Task: estimate the PBEsol barriers and modes in the five-frequency model result for Nb solute in Cu under −1.5 GPa at T = 565 °C (remark: positive pressure is hydrostatic tension).
Answer: log₁₀ solute diffusivity (cm²/s) -13.89